Computed values

crystal; space group; method; result; lab value
Ag₃PdBr₂Cl₆; C2/m; r2SCAN; "distance to the convex hull 26 meV/atom; E_coh 2.46 eV atom⁻¹; N(EF) 0.56 per eV per atom; γ_bare 15.8 mJ/(mol K²); mass density 4.64 g/cm3"; -
Tl2Cr3Te6; C2/m; r2SCAN+rVV10; "distance to the convex hull 9 meV/atom; E_coh 3.23 eV atom⁻¹; N(EF) 0.28 per eV per atom; γ_bare 7.3 mJ/(mol K²); mass density 6.84 g/cm3; heat of formation with spin-orbit effects included -0.390 eV atom⁻¹"; -
Mg₃TiPd₁₂ intermetallic; P4/mmm; r2SCAN; "distance to the convex hull 10 meV/atom; E_coh 4.21 eV atom⁻¹; N(EF) 0.91 per eV per atom; γ_bare 34.4 mJ/(mol K²); mass density 9.61 g/cm3"; -
niobium trisulphide (NbS3); P2₁/m; r2SCAN+rVV10; "distance to the convex hull 49 meV/atom; E_coh 4.92 eV atom⁻¹; N(EF) 0.29 per eV per atom; γ_bare 2.72 mJ/(mol K²); mass density 4.32 g/cm3"; NbS3 (distorted ZrSe3 type, P-1): density = 4.143 g/cm³
YRuZn2; Pnma; r2SCAN; "distance to the convex hull 30 meV/atom; E_coh 3.68 eV atom⁻¹; N(EF) 0.52 per eV per atom; γ_bare 4.92 mJ/(mol K²); mass density 7.38 g/cm3"; -
Ti₄CBi₂; I4/mmm; r2SCAN; "distance to the convex hull 32 meV/atom; E_coh 4.88 eV atom⁻¹; N(EF) 0.48 per eV per atom; γ_bare 7.98 mJ/(mol K²); mass density 7.90 g/cm3; heat of formation with spin-orbit effects included -0.440 eV atom⁻¹"; -
Sc₃HfIr₂ intermetallic; Pmc2₁; r2SCAN; "distance to the convex hull 51 meV/atom; E_coh 6.26 eV atom⁻¹; N(EF) 0.94 per eV per atom; γ_bare 13.26 mJ/(mol K²); mass density 9.75 g/cm3; heat of formation with spin-orbit effects included -0.812 eV atom⁻¹"; -
Ta₂W₂Ru intermetallic; I4/mmm; r2SCAN; "distance to the convex hull 23 meV/atom; E_coh 7.87 eV atom⁻¹; N(EF) 0.65 per eV per atom; γ_bare 7.70 mJ/(mol K²); mass density 17.02 g/cm3; heat of formation with spin-orbit effects included -0.244 eV atom⁻¹"; -
Sr₂NiSn₆ intermetallic; Amm2; r2SCAN; "distance to the convex hull 46 meV/atom; E_coh 3.49 eV atom⁻¹; N(EF) 0.39 per eV per atom; γ_bare 8.37 mJ/(mol K²); mass density 6.22 g/cm3; heat of formation with spin-orbit effects included -0.404 eV atom⁻¹"; -
Sc2HfNbN4; P2/m; r2SCAN; "distance to the convex hull 76 meV/atom; E_coh 6.92 eV atom⁻¹; N(EF) 0.32 per eV per atom; γ_bare 6.08 mJ/(mol K²); mass density 7.75 g/cm3; heat of formation with spin-orbit effects included -1.916 eV atom⁻¹"; -
NbNiZn₂ intermetallic; P4/mmm; r2SCAN; "distance to the convex hull 95 meV/atom; E_coh 3.66 eV atom⁻¹; N(EF) 0.53 per eV per atom; γ_bare 5.00 mJ/(mol K²); mass density 8.54 g/cm3"; -
Ti₄VN (titanium vanadium nitride); Cmc2₁; r2SCAN; "distance to the convex hull 79 meV/atom; E_coh 5.35 eV atom⁻¹; N(EF) 0.73 per eV per atom; γ_bare 10.32 mJ/(mol K²); mass density 4.85 g/cm3"; -